formula, space group, case, method, remark, result, lab value
monoclinic Li₃BrICl, No. 9, -, PBEsol+D3(BJ), doubtful, hole mass (harmonic mean over directions) 1.745 m_e, -
trigonal Hf₂Ni₃CuGa₂, No. 156, -, r²SCAN, -, states at Fermi level with spin-orbit coupling 0.29 per eV per atom, -
rhombohedral Ti₂MnB₆, No. 166, -, r²SCAN, without LO-TO splitting, highest zone-center phonon frequency 913 cm-1, -
rhombohedral BaPt₂Cu, No. 160, -, r²SCAN, -, colour CIELAB (L*) 74; colour CIELAB (a*) -1; colour CIELAB (b*) 3; colour CIELAB (C*) 3, -
1T-PdTe₂, -, -, r²SCAN, -, formation energy -0.33 eV/atom, "formation enthalpy -75.75 kJ/mol (298.15 K, solution calorimetry)"
orthorhombic Cs₂TaF₄, No. 69, -, r²SCAN, -, density of states within about 0.4 eV of the Fermi level 0.767 states/eV per atom; highest zone-centre vibration of the computed cell 430.3 cm⁻¹, -
tetragonal AgAu₂InSb₂, No. 115, "V(Sb)⁰ (site 2 of 2), 24-atom host supercell", GAM, -, density of states within about 0.4 eV of the Fermi level 0.371 states/eV per atom, -
cubic ordered AlSb₀.₁₂₅As₀.₈₇₅, No. 216, electron transport, r2SCAN + spin-orbit coupling, -, "highest power factor over relaxation time (with a coefficient of at least 100 microvolt per K, 300 K) 2.0 ×10¹⁰ W/(m K² s); highest power factor over relaxation time (with a coefficient of at least 100 microvolt per K, 600 K) 11 ×10¹⁰ W/(m K² s); highest power factor over relaxation time (with a coefficient of at least 100 microvolt per K, 900 K) 39 ×10¹⁰ W/(m K² s)", -